Calculated properties

tetragonal NaSi₂BO₆ (P4₃) was studied in DFT-r2SCAN, where its cell volume (40 atoms) equals 458.4 Å³.

Within DFT-PBEsol, monoclinic Cd₃HgS₃Se (Pm) is found to have a cell volume of 206.8 Å³ and a number of formula units Z of 1.

trigonal Li₂MgSi₄Se₂S₂ (P3̄m1) was studied in r²SCAN+rVV10, where its cell volume (11 atoms) equals 220.8 Å³.

monoclinic CoTeSe₂ (C2/m) was studied in DFT-r2SCAN, where its cell volume (Z = 2) equals 175.8 Å³.